rVV10 run on Mg2Be3S2Se3 [R3m] finished: CBM effective mass = 0.39 m₀
r2SCAN+U run on CdFe(SO4)2 [#12] finished: CBM effective mass = 0.56 m₀
r2SCAN+rVV10 run on C12H9Cl4N2O2 [P-1] finished: CBM effective mass = 10.00 m₀
r2SCAN run on BaZrN2O8 [P-3m1] finished: CBM effective mass = 0.82 m₀
r2SCAN+D3(BJ) run on Ca6HfSe5S3 [#42] finished: CBM effective mass = 0.55 m₀
r2SCAN+rVV10 run on Ba2ThS6 [#137] finished: CBM effective mass = 0.51 m₀
r2SCAN run on Rb2Rh3S4 [#69] finished: CBM effective mass = 4.10 m₀
r2SCAN run on NaP4N7 [#15] finished: CBM effective mass = 1.00 m₀
r2SCAN run on RbNaYF5 [#15] finished: CBM effective mass = 0.61 m₀
LDA run on Na2Li2BaP2 [#166] finished: CBM effective mass = 0.36 m₀
r2SCAN+U run on VOF2 [Cc] finished: CBM effective mass = 2.30 m₀
r2SCAN+U+rVV10 run on TlCu2MnCl8 [#2] finished: CBM effective mass = 3.40 m₀